First-principles data

Crystal  Space group  Theory  Result
HfPdAuIn  Imm2  HSE06  unit-cell volume 146.8 Å³; number of formula units Z 2
HgZn4BeTe6  Cm  r2SCAN+rVV10  unit-cell volume (24 atoms) 673.0 Å³; volume per atom 28.04 Å³